DFT results

- Yb₅Si₃ [#193]: r²SCAN volume of the unit cell 402.5 Å³, number of atoms in the cell 16, volume per atom 25.16 Å³
- CuNbO3 [R3c]: GGA-PBE volume of the unit cell (hexagonal axes, 30 atoms) 341.6 Å³
- TiRu₂P₂ [#139]: r²SCAN volume of the unit cell 141.0 Å³, number of formula units Z 2
- Ti₃SiO₈ [#12]: SevenNet-0 (machine-learned potential) volume of the unit cell 239.6 Å³, number of formula units Z 2